- Pb2OsO6 (P21/c): r2SCAN reflectance (450 nm) 29 %, reflectance (550 nm) 34 %, reflectance (633 nm) 39 %, reflectance (650 nm) 39 %
- tetragonal Cs2AuCl5 (I4mm): r²SCAN+rVV10 shifted to the HSE06 gap refractive index at 589 nm (across c) 3.82, refractive index at 589 nm (along c) 2.65
- tetragonal YAgSe2 (P-421m): r2SCAN highest phonon frequency 227 cm-1, highest longitudinal phonon frequency at gamma 227 cm-1, mean phonon frequency 119 cm-1, Debye temperature of the mean phonon frequency 229 K, widest phonon gap 0 cm-1, zero point energy 22.2 meV/atom
- ikunolite (Bi4S3): r²SCAN+rVV10 shear modulus 16 GPa, Young's modulus 42 GPa
- tetragonal SrCuSF (P4/nmm): r2SCAN rms displacement along one axis at 0 K (Sr) 0.041 Å, rms displacement along one axis at 0 K (Cu) 0.059 Å, rms displacement along one axis at 0 K (S) 0.052 Å, rms displacement along one axis at 0 K (F) 0.060 Å
- zincblende gallium(III) antimonide (F-43m), migration of the Zr interstitial, +1 charge state, unpaired electrons: 3: HSE06 (remark: If the spin changes on the way, to 1 unpaired electrons, the barrier in r2SCAN could be as low as 1.47 eV) migration barrier (in all three dimensions) 2.02 eV
- orthorhombic VMn2B4 (Immm): r2SCAN mean Bader charge (V) 1.33 e, mean Bader charge (Mn) 0.71 e, mean Bader charge (B) -0.69 e
- cubic ZrMnCu4 (F-43m): r2SCAN log moment slope with log volume 0.41, hydrostatic bulk modulus 139 GPa
- orthorhombic Ca2NiRhSn2 (Pmc21): r2SCAN bulk modulus 75 GPa
- tetragonal sodium tetrathioantimonate: BEEF-vdW formation energy -0.82 eV per atom
- orthorhombic dilanthanum trisulfide (Pnma), Ca incorporated on the La sublattice, 4c site (0.14, 0.25, 0.2), most favorable growth conditions for this defect: r²SCAN+rVV10 with HSE06 band edges (remark: further charges may be stable) formation energy with Fermi level at valence band top (charge +1) 0.99 eV, formation energy with Fermi level at valence band top (charge -1) 1.73 eV
- cation-ordered rocksalt trilithium niobate: r²SCAN+rVV10 computed band gap 4.42 eV